lithium metatantalate [Pnma], Ta-on-Li antisite (Ta<sub>Li</sub>), in the growth that favours it most by r²SCAN with HSE06 band edges (remark: further charges may be stable) -> E<sub>form</sub> (E<sub>F</sub> at midgap) -3.68 eV
C<sub>8</sub>H<sub>13</sub>CdCl<sub>2</sub>N<sub>5</sub>O<sub>4</sub> [P-1], H vacancy (V<sub>H</sub>), site 2i at 0.02 0.88 0.15, in equilibrium with the phases into which the crystal would decompose by r²SCAN+rVV10 with HSE06 band edges -> E<sub>form</sub> (E<sub>F</sub> at midgap) 2.04 eV
chalcopyrite cadmium tin diphosphide, interstitial Sn (Sn<sub>i</sub>), in the growth that favours it most by r²SCAN+rVV10 with HSE06 band edges (remark: further charges may be stable) -> E<sub>form</sub> (E<sub>F</sub> at midgap) 3.04 eV
2H-copper indium oxide [P6<sub>3</sub>/mmc], interstitial In (In<sub>i</sub>), in the growth that favours it most by r²SCAN with HSE06 band edges (remark: further charges may be stable) -> E<sub>form</sub> (E<sub>F</sub> at midgap) 3.55 eV
Hg<sub>2</sub>PBrCl [C2/m], Cl vacancy (V<sub>Cl</sub>), in equilibrium with the phases into which the crystal would decompose by r²SCAN+rVV10 with HSE06 band edges -> E<sub>form</sub> (E<sub>F</sub> at midgap) -0.01 eV
Tb3CuSiSe7 [P6_3], copper-on-silicon antisite defect, in the growth environment that most promotes this defect by r²SCAN with HSE06 band edges -> E<sub>form</sub> (E<sub>F</sub> at midgap) 0.78 eV
zinc blende indium(III) phosphide [F-43m], Au interstitial (Au<sub>i</sub>), in the growth that favours it most by r²SCAN+rVV10 with HSE06 band edges -> E<sub>form</sub> (E<sub>F</sub> at midgap) 1.77 eV
RbNaS [P4/nmm], interstitial S, in the growth that favours it most by r²SCAN+rVV10 with HSE06 band edges -> E<sub>form</sub> (E<sub>F</sub> at midgap) 0.88 eV